Calculated properties

FeO₈Ta₂V (Imm2) by r²SCAN+U → unit cell volume (24 atoms) 266.9 Å³
KNaTiO3 (C2/c) by DFT (PBEsol) → cell volume V (Z = 4) 341.4 Å³
2H-S₂Sn by PBE+D3 → volume of the unit cell (3 atoms) 69.79 Å³, volume per atom 23.26 Å³
BiBrS (P3m1) by r²SCAN+D4 → cell volume (Z = 1) 90.69 Å³